Simulation summary

According to r²SCAN, Co2FeAl (Fm-3m) (-1.5% uniaxial strain along [111]) has a lowest optical phonon at the zone centre (negative if imaginary) of 254.7 cm⁻¹.
At the CHGNet 0.3.0 (machine-learned potential) level, tetragonal YC2 (I4/mmm) (+1% uniaxial strain along [110]) shows a lowest optical phonon at the zone centre (negative if imaginary) of 151.3 cm⁻¹.
According to GGA-PBEsol, rhombohedral AgNaSn$_{2}$Br$_{6}$ (silver sodium tin bromide) (No. 146) (on the lattice of AgNaSn2Cl6) has a lowest optical phonon at the zone centre (negative if imaginary) of 26.04 cm⁻¹.
At the EAM (force field) level, TaMo6 (R-3m) shows a lowest optical phonon at the zone centre (negative if imaginary) of 138.7 cm⁻¹.
According to rVV10, trigonal Sn$_{3}$Ge$_{2}$Se$_{10}$ (No. 164) has a lowest optical phonon at the zone centre (negative if imaginary) of -25.45 cm⁻¹.
At the PET-OMat-S (machine-learned potential) level, tetragonal intermetallic HfGaAl$_{2}$ (No. 123) shows a lowest optical phonon at the zone centre (negative if imaginary) of 108.7 cm⁻¹.
According to BEEF-vdW, orthorhombic nickel monosilicide (No. 59) (+1.5% shear strain between [010] and [100]) has a lowest optical phonon at the zone centre (negative if imaginary) of 172.7 cm⁻¹.
According to GFN1-xTB (tight binding), Sn7Ge4Si (P3m1) has a lowest optical phonon at the zone centre (negative if imaginary) of 19.14 cm⁻¹.
At the PET-MAD-S 1.6 (machine-learned potential) level, cubic intermetallic IrPd$_{7}$ (No. 225) shows a lowest optical phonon at the zone centre (negative if imaginary) of 95.28 cm⁻¹.
At the SevenNet-0 (machine-learned potential) level, trigonal CsLiPdF$_{6}$ (cesium lithium palladium fluoride) (No. 149) shows a lowest optical phonon at the zone centre (negative if imaginary) of 49.84 cm⁻¹.
According to GGA-PBEsol, orthorhombic Sc$_{3}$Bi$_{2}$Se (scandium bismuth selenide) (No. 71) (on the lattice of Sc3Sb2Se) has a lowest optical phonon at the zone centre (negative if imaginary) of 40.53 cm⁻¹.
According to PET-MAD-S 1.6 (machine-learned potential), BaZnGaSn2 (I-4m2) has a lowest optical phonon at the zone centre (negative if imaginary) of 17.66 cm⁻¹.
According to r²SCAN, C15 TiCo$_{2}$ (No. 227) (+2% biaxial strain in the (110) plane) has a lowest optical phonon at the zone centre (negative if imaginary) of -48.60 cm⁻¹.
At the PET-OMat-S (machine-learned potential) level, 1T-palladium diselenide (+0.75% shear strain between [0001] and [1-100]) shows a lowest optical phonon at the zone centre (negative if imaginary) of 119.0 cm⁻¹.
According to GGA-PBEsol, CuGa2AsS2 (I-4m2) (+1% uniaxial strain along [100]) has a lowest optical phonon at the zone centre (negative if imaginary) of 68.86 cm⁻¹.
According to MACE-MPA-0 (machine-learned potential), tetragonal Hf$_{2}$CrIr$_{2}$CuGa$_{2}$ (No. 115) has a lowest optical phonon at the zone centre (negative if imaginary) of 38.10 cm⁻¹.
At the PBEsol+D3(BJ) level, tetragonal tetrachloroplumbane (No. 121) (at 4.5 GPa) shows a lowest optical phonon at the zone centre (negative if imaginary) of 40.31 cm⁻¹.
At the GGA-PBEsol level, tetragonal intermetallic AuZn$_{4}$ (No. 139) shows a lowest optical phonon at the zone centre (negative if imaginary) of 72.22 cm⁻¹.
According to HISS, In2AlGaSe4 (I-42m) has a lowest optical phonon at the zone centre (negative if imaginary) of 40.12 cm⁻¹.
At the GGA-PBEsol level, tetragonal CaZnO$_{2}$ (calcium zinc oxide) (No. 115) shows a lowest optical phonon at the zone centre (negative if imaginary) of 185.8 cm⁻¹, a mean electronic relative permittivity of 4.589 and a long-wavelength refractive index (mean over directions) of 2.142.
According to r²SCAN, InGa3Al2Sb6 (Cm) has a lowest optical phonon at the zone centre (negative if imaginary) of 36.57 cm⁻¹.
According to PET-OMat-S (machine-learned potential), rhombohedral BeZn$_{4}$S$_{3}$Te$_{2}$ (No. 160) (-2% biaxial strain in the (10-10) plane) has a lowest optical phonon at the zone centre (negative if imaginary) of 29.75 cm⁻¹.
At the HSE06 level, Ta2Li (P21/m) (on the lattice of Ta2Cu) shows a lowest optical phonon at the zone centre (negative if imaginary) of 51.84 cm⁻¹.
At the EAM (force field) level, Zr2Al (I4/mcm) (+3% uniaxial strain along [100]) shows a lowest optical phonon at the zone centre (negative if imaginary) of 56.82 cm⁻¹.